DFT results

DFT (r2SCAN) gives Y3Ge7 (yttrium germanide) (Cmmm, no. 65) a bulk modulus B0 of 79 GPa.
HSE06 + SOC gives the interface of Al0.1875Ga0.8125As0.0625Sb0.9375 with GaSb grown on GaSb(110) a conduction-band offset (GaSb minus Al0.1875Ga0.8125As0.0625Sb0.9375) of -0.025 eV, a valence-band offset (Al0.1875Ga0.8125As0.0625Sb0.9375 minus GaSb) of -0.105 eV, a calculated bandgap of Al0.1875Ga0.8125As0.0625Sb0.9375 of 0.724 eV and a calculated bandgap of GaSb of 0.593 eV.
DFT (r2SCAN) predicts that the (011) surface of CuMg(SeO4)2 (P21/c) (ending in O over O, from the bulk band edges) has a surface EA of 6.65 eV.
DFT (r2SCAN) gives MgCuZn3 (Cmcm) a (ρλ)_max (worst transport axis) of 16.8 ×10⁻¹⁶ Ω m².
DFT (r2SCAN) gives NaLa(SeO4)2 (P-1, no. 2) an E_hull of 6 meV/atom, a cohesive energy of the solid of 4.42 eV/atom and a mass density of 4.25 g/cm^3.
hybrid DFT (HSE06) predicts that YBi2F11 (yttrium bismuth fluoride) (Ibam, no. 72) has a calculated bandgap of 0.00 eV.
DFT (r2SCAN) gives the Ru-Ir compound RuIr2 (Immm, no. 71) an ε″ (interband, 3 eV) of 21 and an ε″ (interband, 5 eV) of 5.4.
r2SCAN+rVV10 gives Si0.22C0.54N0.14O0.1 glass (mass density 2.592 g cm⁻³) (remark: a learned potential made the glass; this method failed its lab check; its conductivities tend to be low) an Allen–Feldman thermal conductivity κAF at T = 600 K of 1.67 W/(m K).